| Formula | Space group | Theory | Remark | Result |
|---|---|---|---|---|
| ZrSn2 | Fddd | MACE-MPA-0 (machine-learned potential) | - | unit-cell volume 555.1 Å³; number of formula units Z 8 |
| Gd3OsO7 | Amm2 | DFT (r2SCAN) | - | unit-cell volume (44 atoms) 584.8 Å³ |
| La2CuO4 | Cmce | SevenNet-l3i5 (machine-learned potential) | - | unit-cell volume 390.9 Å³; number of atoms in the cell 28 |
| orthorhombic Al5BiP4 | Amm2, no. 38 | r2SCAN+rVV10 | - | unit-cell volume (Z = 16) 3389 Å³ |
| KNi2S2 | I4/mmm | DFT (PBEsol) | - | unit-cell volume 172.0 Å³; number of atoms in the cell 10 |
| orthorhombic Y2Si5 | Pmmn, no. 59 | DFT (r2SCAN) | - | unit-cell volume 273.8 Å³; number of atoms in the cell 14 |
| orthorhombic Ga2S3 | Cmc21, no. 36 | r2SCAN+D3(BJ) | - | unit-cell volume (Z = 4) 399.1 Å³; volume per atom 19.96 Å³ |
| triclinic Zn4Si3GeN8 | P1, no. 1 | DFT (PBE) | - | unit-cell volume 182.8 Å³; number of formula units Z 1 |
| trigonal HfZr3Bi2P2 | P3m1, no. 156 | DFT (r2SCAN) | - | unit-cell volume 174.6 Å³; number of formula units Z 1 |
| cubic Cr3Sn | Pm-3n, no. 223 | DFT (r2SCAN) | - | unit-cell volume (Z = 2) 107.3 Å³ |
| orthorhombic CSe2 | Pnma, no. 62 | PET-MAD-S 1.6+D3(BJ) (machine-learned potential) | - | unit-cell volume 350.6 Å³; number of formula units Z 4 |
| SeS2 | P-3m1 | HSE06+D3 | - | unit-cell volume (Z = 1) 59.46 Å³ |
| BaPd2PAs | P4/mmm | MACE-MPA-0 (machine-learned potential) | - | unit-cell volume 218.6 Å³; number of formula units Z 2 |
| monoclinic Ga3In2As4Sb | Cm, no. 8 | optPBE-vdW | - | unit-cell volume 551.5 Å³; number of formula units Z 2; volume per atom 27.57 Å³ |
| SnC3O8 | C2 | DFT (r2SCAN) | - | unit-cell volume (Z = 2) 225.4 Å³ |
| tetragonal AgHgPS4 | I-4, no. 82 | DFT (r2SCAN) | - | unit-cell volume (Z = 2) 343.2 Å³ |
| monoclinic Cs2HfO3 | P21/c, no. 14 | MACE-MPA-0 (machine-learned potential) | - | unit-cell volume (72 atoms) 1935 Å³ |
| orthorhombic FeAgPd5Cu2 | Fmm2, no. 42 | EAM (force field) | - | unit-cell volume 508.3 Å³; number of atoms in the cell 36; volume per atom 14.12 Å³ |
| B2 RhGa | - | optB86b-vdW | - | unit-cell volume (2 atoms) 27.35 Å³ |
| Ca3MgIn16 | Pm | SevenNet-l3i5 (machine-learned potential) | doubtful: it relaxed to a cell whose proportions differ from the given one's by over 8% | unit-cell volume (Z = 1) 550.2 Å³ |
| Y2Ir2Cu | Immm | PET-OMat-S (machine-learned potential) | - | unit-cell volume (10 atoms) 197.5 Å³; volume per atom 19.75 Å³ |
| LiNi3N | Cmcm | DFT (r2SCAN) | - | unit-cell volume 200.0 Å³; number of formula units Z 4 |
| monoclinic NaFe3O5 | C2/m, no. 12 | DFT (r2SCAN) | - | unit-cell volume 390.2 Å³; number of formula units Z 4 |
| cuprite (Cu2O) | - | MACE-MPA-0 (machine-learned potential) | - | unit-cell volume 79.05 Å³; number of formula units Z 2 |
| trigonal BaSrHg2Pb2 | P3m1, no. 156 | DFT (r2SCAN) | - | unit-cell volume 193.6 Å³; number of formula units Z 1 |
| tetragonal KGaSnS4 | I-4, no. 82 | BEEF-vdW | - | unit-cell volume (Z = 2) 416.7 Å³ |
| CaAl2Si2-type BaMg2As2 | P-3m1, no. 164 | MACE-MPA-0 (machine-learned potential) | - | unit-cell volume 137.1 Å³; number of atoms in the cell 5 |
| Y5RuAg4 | P4/mmm | MACE-MPA-0 (machine-learned potential) | - | unit-cell volume (10 atoms) 234.2 Å³; volume per atom 23.42 Å³ |
| cubic Zr3Ag | Pm-3m, no. 221 | revPBE | - | unit-cell volume (Z = 1) 86.87 Å³ |
| monoclinic AlGa5P2As4 | C2/m, no. 12 | GFN1-xTB (tight binding) | - | unit-cell volume 449.4 Å³; number of formula units Z 2 |
| orthorhombic Au3BrI2 | Imm2, no. 44 | DFT (LDA) | - | unit-cell volume (12 atoms) 357.3 Å³ |
| BeP2O6 | P43212 | DFT (r2SCAN) | - | unit-cell volume (Z = 4) 422.3 Å³ |